| Crystal | Case | Method | Remark | Result | experimental value |
|---|---|---|---|---|---|
| P63/mmc Hf(10-11) on P21/c Ba2TiO4(010), fit 3 | - | r²SCAN+rVV10 with HSE06 band edges | this method failed a lab check: a barrier's change between two metals on one substrate | Schottky barrier to the conduction band 1.91 eV; Schottky barrier to the valence band 3.85 eV | - |
| Hf5Si3 in contact with 4H-SiC(0001) | - | r²SCAN with HSE06 band edges | this method failed its lab check | Schottky barrier to the conduction band 0.95 eV; Schottky barrier to the valence band 2.18 eV | - |
| monolayer WSe2 on TaC(100) | - | r²SCAN+rVV10 with HSE06 band edges | this method failed a lab check: a barrier's change between two contacts, against spectra | Schottky barrier to the conduction band 0.340 eV; Schottky barrier to the valence band 1.41 eV | - |
| Ta2Si in contact with H-terminated diamond(001) | - | r²SCAN with HSE06 band edges | this method failed its lab check | Schottky barrier to the conduction band 4.62 eV; Schottky barrier to the valence band 0.68 eV | - |
| Zr(10-11) deposited on In4Sn3O12(01-1) | - | r²SCAN+rVV10 with HSE06 band edges | this method failed a lab check: a barrier's change between two metals on one substrate | Schottky barrier to the conduction band -0.272 eV; Schottky barrier to the valence band 3.05 eV | - |
| Ni(111)–tetragonal zirconia-structured HfO2(001) interface | - | r²SCAN+rVV10 with HSE06 band edges | - | Schottky barrier to the conduction band 2.00 eV | Ni on HfO2: Schottky barrier for electrons 3.4 eV (ALD film on (100) Si, internal photoemission) |
| Cu in contact with diamond(110) | - | r²SCAN with HSE06 band edges | this method failed its lab check | Schottky barrier to the conduction band 4.06 eV; Schottky barrier to the valence band 1.24 eV | Cu on C (diamond): Schottky barrier for holes 1.5 eV (film, (100) face, 298 to 973 K, B-doped about 1e17 cm-3, I-V thermionic emission fit) |
| P-3m1 ZrTe2(0001) on P212121 BaGeO3(001) | - | r²SCAN+rVV10 with HSE06 band edges | this method failed a lab check: a barrier's change between two metals on one substrate | Schottky barrier to the conduction band 3.53 eV; Schottky barrier to the valence band 1.97 eV | - |
| Ti2Pd on GaAs(110) | - | r²SCAN with HSE06 band edges | this method failed its lab check | Schottky barrier to the conduction band 0.38 eV; Schottky barrier to the valence band 0.85 eV | - |
| C49-TiSi2 in contact with Si(111), with Ir segregation | - | r²SCAN with HSE06 band edges | this method failed its lab check | Schottky barrier to the conduction band 0.63 eV; Schottky barrier to the valence band 0.49 eV | - |
| Sr in contact with GaP(001) | - | r²SCAN with HSE06 band edges | this method failed a lab check: a barrier's change between two contacts on one III–V crystal; this method failed a lab check: a barrier's change between two nitrides or other such compounds on Si or Ge | Schottky barrier to the conduction band 1.34 eV; Schottky barrier to the valence band 0.90 eV | - |
| WC(10-11) deposited on MgO2H2(0001) | - | r²SCAN+rVV10 with HSE06 band edges | this method failed a lab check: a barrier's change between two metals on one substrate | Schottky barrier to the conduction band 1.83 eV; Schottky barrier to the valence band 4.72 eV | - |
| Ti5Si3(0001)/Si0.5Ge0.5(111) interface with S substituted for Ge or Si | 1.88×10¹⁴ cm⁻² | HSE06 | another sort of site lies lower; a lone dopant may differ; an idealized interface; the same calculation in r2SCAN failed its lab check | n-type Schottky barrier Φ_Bn 0.57 eV; valence-band Schottky barrier 0.35 eV | - |
| Hf2Si in contact with Si(111), with S segregation | - | r²SCAN with HSE06 band edges | this method failed its lab check | Schottky barrier to the conduction band 0.48 eV; Schottky barrier to the valence band 0.64 eV | - |
| a-Zn0.6Al0.4O0.73N0.31 on 4H-SiC | - | r²SCAN with hybrid band edges | a learned potential made the glass; this method failed a lab check: barrier for electrons | CBM of Zn0.6Al0.4O0.73N0.31 relative to 4H-SiC -0.806 eV | - |
| IrGe(001) deposited on tetragonal HfO2(001) | - | r²SCAN+rVV10 with HSE06 band edges | this method failed a lab check: a barrier's change between two metals on one substrate | Schottky barrier to the conduction band 1.91 eV; Schottky barrier to the valence band 4.40 eV | - |
| Lu in contact with Si(111) | - | r²SCAN with HSE06 band edges | - | Schottky barrier to the conduction band 0.307 eV; Schottky barrier to the valence band 0.812 eV | - |
| Tb on ZnS(110) | - | r²SCAN with HSE06 band edges | this method failed a lab check: a barrier's change between two contacts on one III–V crystal; this method failed a lab check: a barrier's change between two nitrides or other such compounds on Si or Ge; 4f levels left out | Schottky barrier to the conduction band 1.14 eV; Schottky barrier to the valence band 2.21 eV | - |
| Pt(111)–polar orthorhombic hafnia-structured ZrO2(110) interface | - | r²SCAN+rVV10 with HSE06 band edges | - | Schottky barrier to the conduction band 2.86 eV | - |
| TaIr3 on AlGaAs2(001) | - | r²SCAN with HSE06 band edges | this method failed its lab check | Schottky barrier to the conduction band 0.93 eV; Schottky barrier to the valence band 0.81 eV | - |
| Rh(001)–anatase-structured TiO2(101) interface | - | r²SCAN+rVV10 with HSE06 band edges | - | Schottky barrier to the conduction band 0.45 eV | Rh on TiO2 (rutile): Schottky barrier for electrons 0.6 eV (n-type, in air) |
| ZrNi3 in contact with AlGaAs2(001) | - | r²SCAN with HSE06 band edges | this method failed its lab check | Schottky barrier to the conduction band 0.78 eV; Schottky barrier to the valence band 0.96 eV | - |
| Pnma Pt2Ge3(100) on P-3m1 SrMg2N2(0001) | - | r²SCAN+rVV10 with HSE06 band edges | this method failed a lab check: a barrier's change between two metals on one substrate | Schottky barrier to the conduction band 1.88 eV; Schottky barrier to the valence band 1.06 eV | - |
| TiRe(110) deposited on BiFeO3(11-20) | - | r²SCAN+rVV10 with HSE06 band edges | this method failed a lab check: a barrier's change between two metals on one substrate | Schottky barrier to the conduction band 1.07 eV; Schottky barrier to the valence band 2.31 eV | - |
| Ce(001) on LiCl(110) (rock salt structure) | - | r²SCAN+rVV10 with HSE06 band edges | - | Schottky barrier to the conduction band 2.27 eV | - |
| LaZn5(10-10) deposited on ZnGeN2(120) | - | r²SCAN+rVV10 with HSE06 band edges | this method failed a lab check: a barrier's change between two metals on one substrate | Schottky barrier to the conduction band 1.03 eV; Schottky barrier to the valence band 2.23 eV | - |
| amorphous Hf0.7Sc0.3O1.85 on GaN | - | r²SCAN with hybrid band edges | a learned potential made the glass; this method failed a lab check: barrier for electrons | CBM of Hf0.7Sc0.3O1.85 relative to GaN 1.939 eV | - |
| Ru(0001)–Sc2Si2O7(111) interface | - | r²SCAN+rVV10 with HSE06 band edges | - | Schottky barrier to the conduction band 2.50 eV | - |
| Nb(100) deposited on cubic LaAlO3(100), coincidence cell 2 | - | r²SCAN+rVV10 with HSE06 band edges | this method failed a lab check: a barrier's change between two metals on one substrate | Schottky barrier to the conduction band 0.740 eV; Schottky barrier to the valence band 4.13 eV | - |
| Ti3Ga on diamond(111) | - | r²SCAN with HSE06 band edges | this method failed its lab check | Schottky barrier to the conduction band 3.80 eV; Schottky barrier to the valence band 1.50 eV | - |
| Cu3Ge(100) deposited on BeO(10-10) | - | r²SCAN+rVV10 with HSE06 band edges | this method failed a lab check: a barrier's change between two metals on one substrate | Schottky barrier to the conduction band 5.24 eV; Schottky barrier to the valence band 4.35 eV | - |
| Pt2Si(101) deposited on Sr2ZnN2(110) | - | r²SCAN+rVV10 with HSE06 band edges | this method failed a lab check: a barrier's change between two metals on one substrate | Schottky barrier to the conduction band 0.499 eV; Schottky barrier to the valence band 1.12 eV | - |